Computed values

NbNF (P4/mmm) by r2SCAN → reflectance difference between polarizations at 633 nm 83 points, ⟨ε2^inter⟩ (λ = 800–2500 nm) 4.0, mean absorption cross section per unit volume of a small sphere in water at wavelengths from 700 to 1350 nm 13.5 μm² per μm³, mean absorption cross section per unit volume of a small sphere in water at wavelengths from 400 to 700 nm 30.2 μm² per μm³